First-principles data

Compound & Symmetry & System & Method & Electronic heat capacity coefficient γ [mJ/(mol K²)] \\
\hline
SrIrNi & Imma & ε_[100] = -1.6%, uniaxial & PBEsol+DMFT & 7.056 \\
Ti$_{2}$Ag$_{3}$AuGa$_{2}$ & P4mm & - & PBEsol+DMFT & 25.936 \\
CoNi3 & P-6m2 & - & PBEsol+DMFT & 69.12 \\
Zr$_{2}$VMo$_{2}$ & R$\bar{3}$m & - & PBEsol+DMFT & 17.085 \\